{"compound": "B1 YN", "method": "HSE06", "volume of the unit cell (Z = 4) [Å³]": 116.4}
{"compound": "hexagonal TaWCo₄", "space_group": "No. 187", "method": "r²SCAN", "volume of the unit cell [Å³]": 144.4, "number of formula units Z": 2}
{"compound": "orthorhombic Ti₂Zn₂Sn", "space_group": "No. 65", "method": "PET-OMat-S (machine-learned potential)", "volume of the unit cell [Å³]": 169.5, "number of atoms in the cell": 10}
{"compound": "LiAsF6", "space_group": "R-3", "method": "PET-OMat-S (machine-learned potential)", "volume of the unit cell (hexagonal axes, 24 atoms) [Å³]": 303.6, "volume per atom [Å³]": 12.65}
{"compound": "Nd2Se3", "space_group": "Pnma", "method": "r²SCAN", "volume of the unit cell [Å³]": 538.8, "number of atoms in the cell": 20}
{"compound": "cubic FeSi₂", "space_group": "No. 225", "method": "SCAN", "volume of the unit cell [Å³]": 152.5, "number of formula units Z": 4}
{"compound": "rhombohedral SrCrSn(PO₄)₃", "space_group": "No. 148", "method": "r²SCAN+U", "volume of the unit cell (hexagonal axes) [Å³]": 1383, "number of formula units Z": 6}
{"compound": "monoclinic PtPoO₄", "space_group": "No. 14", "method": "r²SCAN+rVV10", "volume of the unit cell (Z = 4) [Å³]": 312.0}
{"compound": "ZrTi3Si4", "space_group": "Pm", "method": "r²SCAN", "volume of the unit cell [Å³]": 124.3, "number of atoms in the cell": 8, "volume per atom [Å³]": 15.54}
{"compound": "MnP-type PtGe", "space_group": "Pnma", "method": "LDA", "volume of the unit cell [Å³]": 126.5, "number of atoms in the cell": 8}
{"compound": "monoclinic InAlBP₃", "space_group": "No. 8", "method": "PBEsol", "volume of the unit cell [Å³]": 220.8, "number of atoms in the cell": 12}
{"compound": "trigonal Sc₂SSeH₂", "space_group": "No. 164", "method": "MACE-MPA-0+D3(BJ) (machine-learned potential)", "volume of the unit cell [Å³]": 79.23, "number of formula units Z": 1}